| formula | space group | theory | theoretical minimum direct band gap [eV] |
|---|---|---|---|
| Na$_2$GeN$_2$ | #139 | GAM | 0.790 |
| Pb3Hf2SnO9 | P3m1 | M08-HX | 6.959 |